B20 CoGe in P213 / r²SCAN, with independent particles / optical constant k of the film at 193 nm 3.10 / 193 nm refractive index (RI) of the film 2.09
Ca3Ag2In9 in Immm, orthorhombic / r²SCAN, with independent particles / optical constant k of the film at 193 nm 1.82 / 193 nm refractive index (RI) of the film 0.55
Ni2MnS3 in P63/mmc, hexagonal / r²SCAN with the gap of HSE06, with independent particles / optical constant k of the film at 193 nm 1.41 / 193 nm refractive index (RI) of the film 2.39
CoRuS4 in P21/c, monoclinic / r²SCAN, with independent particles / optical constant k of the film at 193 nm 1.66 / 193 nm refractive index (RI) of the film 2.11